Crystal; Space group; System; Theory; Remark; Result
TiCuAl2; P4/mmm; -; PBEsol+DMFT; -; electronic heat capacity coefficient γ 6.728 mJ/(mol K²)
Co2Pt2PdNi; P4mm; -0.75% biaxial strain in the (001) plane; PBEsol+DMFT; -; electronic heat capacity coefficient γ 104.16 mJ/(mol K²)
Ac2CoRhO6; P21/c; -; r2SCAN+U; -; "energy above hull 0.0 meV/atom; states at Fermi level 0.18 per eV per atom; unenhanced Sommerfeld coefficient 4.2 mJ/(mol K²); density 9.14 g/cm³; formation energy with spin-orbit coupling -2.514 eV/atom"
YRuSi2; No. 11; -; r²SCAN; -; "energy above hull 0.0 meV/atom; cohesive energy 5.84 eV/atom; states at Fermi level 0.37 per eV per atom; unenhanced Sommerfeld coefficient 3.52 mJ/(mol K²); density 5.79 g/cm³"
Ti4O; No. 47; -; r²SCAN; -; "energy above hull 16 meV/atom; cohesive energy 5.53 eV/atom; states at Fermi level 0.66 per eV per atom; unenhanced Sommerfeld coefficient 7.80 mJ/(mol K²); density 4.88 g/cm³"
melt-quenched amorphous Al0.6Y0.4Ox; -; -; r2SCAN+rVV10; a learned potential made the glass; "vibrational entropy at 300 K 2.01 k_B per atom; zero-point energy 78.5 meV/atom"
Pd7AgAu4; No. 2; -; r²SCAN; -; "energy above hull 10 meV/atom; cohesive energy 3.85 eV/atom; states at Fermi level 0.87 per eV per atom; unenhanced Sommerfeld coefficient 24.5 mJ/(mol K²); density 14.24 g/cm³; formation energy with spin-orbit coupling -0.089 eV/atom"
Sr2PtCoSi2; No. 115; -; PBEsol+DMFT; -; electronic heat capacity coefficient γ 9.384 mJ/(mol K²)
LiPr2RhO6; No. 14; -; r²SCAN; -; "energy above hull 0.0 meV/atom; states at Fermi level 0.12 per eV per atom; unenhanced Sommerfeld coefficient 2.7 mJ/(mol K²); density 6.73 g/cm³; net moment without 4f moments 2 μB per formula unit"
PtRh5Te8; No. 216; -; r²SCAN; -; "energy above hull 9 meV/atom; cohesive energy 4.08 eV/atom; states at Fermi level 0.50 per eV per atom; unenhanced Sommerfeld coefficient 16.5 mJ/(mol K²); density 8.61 g/cm³; formation energy with spin-orbit coupling -0.414 eV/atom"
Co4NiCu3; No. 166; -; PBEsol+DMFT; -; electronic heat capacity coefficient γ 143.60 mJ/(mol K²)
SmRhP; No. 109; -; PBEsol+DMFT; -; electronic heat capacity coefficient γ 3.555 mJ/(mol K²)
ZrGe; No. 225; -; PET-OMAD-S (machine-learned potential); -; "mean linear thermal expansion coefficient at 300 K 8.856 10⁻⁶/K; mean Grüneisen parameter at 300 K 1.547; heat capacity at constant pressure at 300 K 47.38 J/(mol K); entropy at 298.15 K 63.40 J/(mol K)"
Pd8Au2Te; No. 12; -; PBEsol+DMFT; -; electronic heat capacity coefficient γ 11.07 mJ/(mol K²)
Fe6NiPt; Cmmm; -; r²SCAN; -; "energy above hull 44 meV/atom; cohesive energy 4.89 eV/atom; states at Fermi level 0.54 per eV per atom; unenhanced Sommerfeld coefficient 10.16 mJ/(mol K²); density 9.91 g/cm³; formation energy with spin-orbit coupling -0.102 eV/atom"
RbTl2TaTe4; I222; -; r2SCAN+rVV10; -; "energy above hull 94 meV/atom; cohesive energy 3.46 eV/atom; states at Fermi level 0.04 per eV per atom; unenhanced Sommerfeld coefficient 0.72 mJ/(mol K²); density 6.21 g/cm³; formation energy with spin-orbit coupling -0.453 eV/atom"
Nd2NiMnO6; No. 14; -; r2SCAN+U, quasi-harmonic to first order, at constant pressure, with the electrons' part, if any; -; heat capacity at constant pressure at 300 K by r2SCAN+U 198 J/(mol K)
Ti2NbN3; No. 139; -; PBEsol; -; "lowest optical phonon at the zone centre (negative if imaginary) 166.1 cm⁻¹; mean linear thermal expansion coefficient at 300 K 7.163 10⁻⁶/K; mean Grüneisen parameter at 300 K 2.036; heat capacity at constant pressure at 300 K 117.00 J/(mol K); entropy at 298.15 K 109.80 J/(mol K)"
Ca2RhZn; Amm2; -; r²SCAN; -; "energy above hull 22 meV/atom; cohesive energy 3.17 eV/atom; states at Fermi level 0.41 per eV per atom; unenhanced Sommerfeld coefficient 3.88 mJ/(mol K²); density 4.30 g/cm³"
LaIrIn5; No. 123; -; r²SCAN; -; "isochoric heat capacity (50 K) 86.8 J/(mol K); isochoric heat capacity (100 K) 141.4 J/(mol K); isochoric heat capacity (200 K) 165.2 J/(mol K); isochoric heat capacity (298 K) 170.1 J/(mol K); isochoric heat capacity (600 K) 173.6 J/(mol K); isochoric heat capacity (1000 K) 174.3 J/(mol K)"
Rh3GaB; No. 194; -; r²SCAN; -; "energy above hull 122 meV/atom; cohesive energy 5.43 eV/atom; states at Fermi level 0.74 per eV per atom; unenhanced Sommerfeld coefficient 8.70 mJ/(mol K²); density 10.08 g/cm³"
Rh5Cu2; No. 71; -; PBEsol+DMFT; -; electronic heat capacity coefficient γ 28.357 mJ/(mol K²)
Nb12Sn3Te; No. 47; -; r²SCAN; -; "energy above hull 1 meV/atom; cohesive energy 5.83 eV/atom; states at Fermi level 1.05 per eV per atom; unenhanced Sommerfeld coefficient 39.7 mJ/(mol K²); density 8.94 g/cm³; formation energy with spin-orbit coupling -0.249 eV/atom"
Sr2GaSn; No. 38; -; r²SCAN; -; "energy above hull 32 meV/atom; cohesive energy 3.10 eV/atom; states at Fermi level 0.33 per eV per atom; unenhanced Sommerfeld coefficient 3.08 mJ/(mol K²); density 4.57 g/cm³; formation energy with spin-orbit coupling -0.678 eV/atom"